Computed values

Task: estimate the DFT-LDA result for ZrVBr6 (space group P-31m, no. 162).
Answer: largest on-site spin moment 2.239 μ_B

Task: estimate the BLYP result for TaMnCo2 (space group P4/mmm, no. 123) (parallel spins).
Answer: largest on-site spin moment 1.847 μ_B

Q: What does r2SCAN+rVV10 give for the (100) surface plane of La2FeAlO6 (space group I4/m, no. 87) (8.1 Å thick) (remark: not the ground state; doubtful: the result may have an error that comes from the set-up or the analysis)?
A: The largest on-site spin moment is 3.995 μ_B.

Task: estimate the r2SCANh result for RbCrS2 (space group C2/c, no. 15) (using the RbCrSe2 cell parameters).
Answer: largest on-site spin moment 2.780 μ_B

Task: estimate the DFT-LDA result for FeIr7 (space group Fm-3m, no. 225) (pressurized to 10 GPa) (remark: not the ground state).
Answer: largest on-site spin moment 0.000 μ_B and spin polarization ratio near the Fermi energy 22.27 %

Task: estimate the TASK result for Mg4NiO5 (space group C2/m, no. 12) (collinear up-up-down state).
Answer: largest on-site spin moment 1.666 μ_B

Task: estimate the HSE06 hybrid DFT result for the (110) surface plane of half-Heusler GdPdBi (4.7 Å thick).
Answer: largest on-site spin moment 7.060 μ_B